r2SCAN + spin-orbit coupling predicts that Al6CuMn5 [Cmmm, #65] has a Cu orbital magnetic moment (spin quantization axis along a) of 0.004 μ_B and a Cu orbital magnetic moment (spin quantization axis along b) of 0.004 μ_B.
r2SCAN+rVV10 with HSE06 band edges predicts that a Se-on-Br antisite defect (Se_Br) in AsBa2BrSe3 [Pnma, #62] (remark: further charges may be stable) has an unpaired-electron count n_unp at a net charge of 0 of 1 and an unpaired-electron count n_unp at a net charge of -1 of 0.00.
DFT (r2SCAN) predicts that AlC2Mo4Zn [P-6m2, #187] has a dNN(Mo–C) of 2.10 Å, a dNN(Mo–Al) of 2.77 Å and a dNN(Mo–Zn) of 2.78 Å.
DFT (r2SCAN) predicts that CoNi4 [R-3m] has a Co magnetic moment of 1.99 μ_B.
r2SCAN+U gives BaCoCm2O5 [Immm, #71] an average QTAIM atomic volume of Ba of 23.8 Å3, an average QTAIM atomic volume of Co of 8.9 Å3, an average Bader volume of Cm of 17.0 Å3 and an average QTAIM atomic volume of O of 13.1 Å3.
When unstrained CoSi2 (Fm-3m) is measured, the plasma energy is 5.8 eV (optical). DFT (r2SCAN) gives fluorite-type CoSi2 [Fm-3m] (+2% biaxial strain in the (111) plane, other dimensions held) a density of states within about 0.2 eV of the Fermi energy of 0.340 states/eV per atom, a ⟨vF⟩ of 7.548 10⁵ m/s, a ħω_p (directional average) of 6.376 eV, an ab-plane unscreened plasma frequency of 6.358 eV, a Drude plasma energy ħω_p along the c axis of 6.411 eV and a (ρλ)_avg over directions of 9.550 10⁻¹⁶ Ω m².
r2SCAN+rVV10 predicts that Al3BN4 [Cm] has an E_f of -1.36 eV atom⁻¹.
DFT (r2SCAN) predicts that Ge2MgNd2 [P4/mbm, #127] has a Bader partial charge averaged over Nd sites of 1.31 e, a Bader partial charge averaged over Mg sites of 0.90 e and a Bader partial charge averaged over Ge sites of -1.76 e.
DFT (r2SCAN) predicts that BaMg2NiIn [P4/mmm] has a DOS at EF of 0.33 per eV per atom.
HSEsol gives Pt3Rh [P-6m2, #187] (keeping the Pt3Au lattice) a net magnetization of 0.78 μB per atom.
DFT (r2SCAN) predicts that barium zinc orthosilicate [P63, #173] has a dNN(Si–O) of 1.63 Å, a dNN(Zn–O) of 1.94 Å and a dNN(Ba–O) of 2.71 Å.
DFT (r2SCAN) predicts that a Zr-for-Hf substitution (Zr_Hf) in a-Hf0.1818Si0.1818N0.1818O0.4545 (averaged over sites) (remark: the same calculation in HSE06 failed its lab check in oxides; a learned potential made the glass) has a (+/0) CTL above the VBM of 0.12 eV and a (0/-) CTL above the VBM of 3.15 eV.
M11-L gives GaBP2 [Cm] an electron effective mass m* of 0.35 m₀.
Experimentally, Ag2CrO4 (Pnma) has a density of 5.625 g/cm³ (298 K). DFT (r2SCAN) predicts that silver chromate [I-42m, #121] has an energy above the ground-state hull of 52 meV per atom, a cohesive energy of 4.06 eV atom⁻¹ and a D_calc of 4.59 g/cm^3.
DFT (r2SCAN) predicts that Ba8PtSr6 [R-3, #148] has an E_f of -0.16 eV atom⁻¹.
DFT (r2SCAN) predicts that Ag2GaSc3 [P4/mmm, #123] has an orbital-resolved DOS at EF for Sc 3d (eV⁻¹ per Sc atom) of 0.85, an orbital-resolved DOS at EF for Ag 4d (eV⁻¹ per Ag atom) of 0.062, an orbital-resolved DOS at EF for Ga 4s (eV⁻¹ per Ga atom) of 0.027 and an orbital-resolved DOS at EF for Ga 4p (eV⁻¹ per Ga atom) of 0.22.
DFT (r2SCAN) gives Br4Cs2InNa [P2/m, #10] a volume of 39.5 A^3/atom.
hybrid DFT (HSE06) gives Fr2HSb [Cmcm, #63] a calculated band gap of 0.98 eV.
DFT (r2SCAN) gives the (110) surface of fluorite-type PtGa2 [Fm-3m] (ending in PtGa2 over PtGa2) a vacuum work function of 4.65 eV.
hybrid DFT (HSE06) predicts that indium manganite [P-1, #2] has a calculated band gap of 3.11 eV.
DFT (r2SCAN) gives O8PbRb2Se2 [R-3m, #166] a volume of 16.4 A^3/atom.
r2SCAN+rVV10 gives K3La2PuS6 [C2/m] a volume magnetization μ0M of 0.17 T.
AM05 predicts that pyrite-type zinc peroxide (+3% (001) biaxial strain, out-of-plane dimension fixed) has a min. optical phonon freq. at Γ (imag. as negative) of 113.4 cm^-1.
r2SCAN+U predicts that CoO14S2Te2Y2 [P-1, #2] has a phonon contribution to the Helmholtz free energy (T = 50 K) of 79 meV per atom, a phonon contribution to the Helmholtz free energy (T = 100 K) of 77 meV per atom, a phonon contribution to the Helmholtz free energy (T = 200 K) of 68 meV per atom, a phonon contribution to the Helmholtz free energy (T = 298 K) of 51 meV per atom, a phonon contribution to the Helmholtz free energy (T = 600 K) of -34 meV per atom and a phonon contribution to the Helmholtz free energy (T = 1000 K) of -200 meV per atom.